Computed values

crystal, space group, method, avg. NN distance at the In site (6 neighbors) [Å]
In4AgAuNi2, P2/m, DFT (r2SCAN), 2.754